Calculated properties

compound, symmetry, case, method, remark, result, experimental value
NiAs-type MgTe, P63/mmc, at 300 K, r2SCAN+rVV10, -, lattice contribution to the thermal conductivity 2.9 W/(m·K); isotope-pure lattice thermal conductivity (LTC) 3.0 W/(m·K); κL at 100 nm grain size 2.3 W/(m·K); thermal diffusivity of the lattice 1.9 mm²/s; isochoric volumetric heat capacity 1.52 MJ/(m³ K); heat-capacity-weighted anharmonic phonon linewidth as a percentage of frequency 4.6, -
RhZnSn4, I4/mcm, -, r²SCAN, -, imaginary part of the interband dielectric function at 0.5 eV 84; imaginary part of the interband dielectric function at 0.75 eV 55; imaginary part of the interband dielectric function at 1 eV 42; imaginary part of the interband dielectric function at 1.25 eV 39; imaginary part of the interband dielectric function at 1.5 eV 37; imaginary part of the interband dielectric function at 2 eV 31, -
Al2BaSn2Sr2, "Immm, orthorhombic", -, PBEsol+SOC, -, room-temperature resistivity 64.0 uOhm cm, -
rhombohedral perovskite AlBiO3, -, (11-20)-plane biaxial strain: -1%, HSE, -, lattice parameter a 5.331 Å; c lattice constant 13.22 Å; crystal density 8.630 g/cc; mean distance to the closest neighbouring atom 1.946 Å; shortest Bi–X distance (X in the first shell) 2.274 Å; maximum distance from Bi to its first-shell neighbors 2.526 Å, "unstrained AlBiO3 (perovskite, R3c): density = 8.201 g/cm³ (from unit-cell volume); unstrained AlBiO3 (trigonal, R3c): a = 5.375, c = 13.393 Å"
HfN4ScZr2, "R-3m, rhombohedral", -, r²SCAN, -, shear modulus 168 GPa; tensile modulus 412 GPa, -
monolayer ZrS3 on Ag(110), -, -, r2SCAN+rVV10 with HSE06 band edges, "this method failed a lab check: a barrier's change between two contacts, against spectra", n-type Schottky barrier height 0.017 eV; p-type Schottky barrier height 2.007 eV, -
PtAl2/O-terminated diamond (111), -, -, r2SCAN with HSE06 band edges, this method failed its lab check, n-type Schottky barrier height 3.29 eV; p-type Schottky barrier height 2.01 eV, -
orthorhombic CuGeO3, Pmma, "sheet, 2 layers", rVV10, not the ground state, energy of cleavage 0.74 J/m², -
Au2LaO16S4, "C2/m, monoclinic", -, r²SCAN, -, formation energy relative to the convex hull 3 meV per atom; cohesive energy per atom 4.41 eV atom⁻¹; crystal density 4.46 g/cc; spin-orbit-corrected formation energy per atom -1.458 eV atom⁻¹, -
Ti17O47, P2/m, -, PBEsol+SOC, -, DOS within ~0.4 eV of EF 0.486 states/eV per atom; largest on-site spin moment 0.818 μB; magnitude of the largest atomic orbital magnetic moment 0.006 μB, -
BiF7Rb2, "C2/c, monoclinic", -, r²SCAN, -, electron density-of-states effective mass 1.3 m₀; Nc at 300 K 3.7e+19 cm^-3; energy difference between the first and second conduction bands 0.49 eV; hole effective mass mp* 24 m₀; hole DOS effective mass 24 m₀; effective density of states for holes at T = 300 K 2.9e+21 cm^-3, -
MgSO4, Pnma, "C on O's site, site 8d at 0.12 0.07 0.34", r2SCAN with HSE06 band edges, -, number of unpaired electrons per defect of charge +2 0.00; number of unpaired electrons per defect of charge +1 1; number of unpaired electrons per defect of charge 0 0.00; number of unpaired electrons per defect of charge -1 1; number of unpaired electrons per defect of charge -2 0.00, -
As2LiRbSi, "C2/m, monoclinic", -, r2SCAN+rVV10, -, effective mass of holes in the b direction 0.27 m₀; hole mass along the a-axis 1.1 m₀, -
Ca2Pt3AgSn4, P-4m2, -, r²SCAN, -, number of electrons in occupied 5p states per Sn atom 3.0; EF-referenced center of mass of the occupied Sn 5p partial DOS -3.28 eV, -
Rb2LiTiSb2, Ibam, -, r2SCAN+rVV10, -, electric field gradient (EFG) Vzz at rubidium nuclei -0.65 ×10²¹ V/m²; asymmetry parameter η of the Rb EFG tensor 0.86; modulus of the rubidium nuclear quadrupole coupling e²Qq/h 2.11 MHz; highest zero-field quadrupole resonance frequency of the Rb nuclei 1.18 MHz; electric field gradient (EFG) Vzz at lithium nuclei 0.087 ×10²¹ V/m²; asymmetry parameter η of the Li EFG tensor 0.95, -
Ti6Bi2P, -, "(10-10) film, about 12 Å thick (on the ordered crystal's own axes)", v2-sregTM, "doubtful: the average over energy may be far from the value at the Fermi level itself, and can even change the other way", DOS within ~0.2 eV of EF 0.834 states/eV per atom, -
ScAg4/Si (100), -, -, r²SCAN, -, interfacial energy 0.51 J/m², -
HfS2, C2/m, -, GGA-PBEsol, -, max. Γ phonon freq. (computed cell) 401.0 1/cm, -
Ca2O8Sn3, "C2/m, monoclinic", uniaxial strain ε = +1% along [010], HSE06+BSE, -, index of refraction n at a wavelength of 589 nm accounting for electron-hole attraction 1.949, -
C5H6FN3O3, "P21/m, monoclinic", -, r2SCAN+rVV10 shifted to the HSE06 gap, -, "RI at 589 nm (along b) 1.44; n (λ = 589 nm, E at 42° to a) 1.74; n (λ = 589 nm, E at 41° to c) 1.97", -
As3CuPt4Y2, "P-4m2, tetragonal", -, r²SCAN, -, colour parameter L* 73; CIELAB red-green coordinate a* 1; color parameter b* 2; CIELAB chroma C* 2, -
InNi4Zr, "F-43m, cubic", "(111) face, top layer half a plane of In, then 3 Ni", r²SCAN, -, work function Φ 4.28 eV, -
RuNbCN, Amm2, -, r²SCAN, -, V/N 10.5 A^3/atom, -
Ba3CaS4, P4/mmm, -, r2SCAN+rVV10, -, B/G 1.72; longitudinal wave velocity 4.68 km/s; transverse elastic wave velocity vt 2.68 km/s; average speed of sound 2.97 km/s; TD 283 K; κ_min 0.57 W/(m·K), -